{"formula": "Pb3CdS4", "sg": "Pm-3m", "xc": "BLYP", "unit cell volume [Å³]": 222.5, "number of atoms in the cell": 8}
{"formula": "Ag2RhF6", "sg": "P4_2/mnm", "xc": "r2SCAN", "unit cell volume [Å³]": 267.3, "number of formula units Z": 2}
{"formula": "Cs6PAs", "sg": "P-6m2", "xc": "PBE+D3(BJ)", "unit cell volume [Å³]": 385.1, "number of formula units Z": 1, "volume per atom [Å³]": 48.14}
{"formula": "CaCoAsH", "sg": "P4/nmm", "xc": "r2SCAN", "unit cell volume (8 atoms) [Å³]": 118.8}
{"formula": "6H-BaFeO3", "sg": "P63/mmc", "xc": "r²SCAN+U", "unit cell volume (30 atoms) [Å³]": 385.2}
{"formula": "Ti2Be2Al", "sg": "P4/mbm", "xc": "PBE", "unit cell volume [Å³]": 131.4, "number of atoms in the cell": 10}
{"formula": "NbTeCl", "sg": "Pnma", "xc": "HSEsol", "unit cell volume (Z = 8) [Å³]": 596.2}
{"formula": "La2Cu4As2P", "sg": "C222_1", "xc": "PBEsol", "unit cell volume [Å³]": 656.8, "number of formula units Z": 4}
{"formula": "elpasolite K2NaInF6", "xc": "r²SCAN+D3(BJ)", "unit cell volume [Å³]": 606.2, "number of atoms in the cell": 40, "volume per atom [Å³]": 15.15}
{"formula": "CdZnSn2O6", "sg": "R3", "xc": "PBEsol", "unit cell volume (hexagonal axes, 30 atoms) [Å³]": 364.5}
{"formula": "Ag5AuO4", "sg": "C2/m", "xc": "PBEsol", "unit cell volume [Å³]": 320.1, "number of formula units Z": 2}
{"formula": "Mo4C3", "sg": "R-3m", "xc": "LDA", "unit cell volume (hexagonal axes) [Å³]": 231.3, "number of formula units Z": 3}